## Cs$_{3}$NiCl$_{5}$ (space group P$\bar{1}$, triclinic)
r2SCAN+U+rVV10 results
magnetic moment: 0.00 μB per atom

## Cr$_{4}$InTe$_{8}$ (space group F$\bar{4}$3m, cubic), parallel spin configuration
PBEsol results
magnetic moment: 0.85 μB per atom

## YSc$_{7}$O$_{7}$ (space group F$\bar{4}$3m, cubic)
r2SCAN results
magnetic moment: 0.00 μB per atom

## Ca2NiAtO6 (space group P21/c)
r2SCAN+U results
magnetic moment: 0.10 μB per atom

## CdI2-type MnI$_{2}$
HSE06 results
remark: in its own antiferromagnetic order
magnetic moment: 0.00 μB per atom

## ordered K$_{0.5}$Li$_{1.5}$Te (space group C2/m, monoclinic)
r2SCAN results
magnetic moment: 0.00 μB per atom

## TiCrCo (space group Amm2, orthorhombic)
r2SCAN results
magnetic moment: 0.21 μB per atom

## K3RaI4 (space group P63/mmc)
r2SCAN+rVV10 results
magnetic moment: 0.12 μB per atom

## ZrWSi (space group Pnma, orthorhombic)
r2SCAN results
magnetic moment: 0.00 μB per atom

## zincochromite (ZnCr$_{2}$O$_{4}$)
HSEsol results
remark: in its own antiferromagnetic order
magnetic moment: 0.00 μB per atom

## Co$_{3}$Pd$_{4}$ (space group C2/m, monoclinic)
r2SCAN results
magnetic moment: 1.07 μB per atom

## CrOCl (space group Pmmn)
PBE results
remark: in its own antiferromagnetic order
magnetic moment: 0.00 μB per atom